At the r²SCAN level, Hf2AgAs4 [P-4m2] shows a unit cell volume of 137.0 Å³, a number of formula units Z of 1 and a volume per atom of 19.57 Å³.

At the PET-MAD-S 1.6 (machine-learned potential) level, ZrHfPd2 [Cmmm] shows a unit cell volume (8 atoms) of 148.4 Å³.